{"compound": "RbZrVF7", "space_group": "Cmcm", "method": "r2SCAN+SOC", "magnetic anisotropy constant [MJ/m³]": 0.019}
{"compound": "Ba2RuIrO6", "space_group": "R-3m", "method": "r2SCAN+SOC", "magnetic anisotropy constant [MJ/m³]": -2.47, "magnetic anisotropy energy [meV per magnetic atom]": -2.1}